Calculated properties

r²SCAN and HSE06 predicts that Ca2ScOsO6 (P21/c) has a high-frequency dielectric constant ε∞ of 4.77, an ionic dielectric constant of 16.0, a refractive index of 2.18, a linear birefringence of 0.034, a reflectivity below the band gap of 0.138 and an electronic polarisability of 15.8 Å³ per formula unit.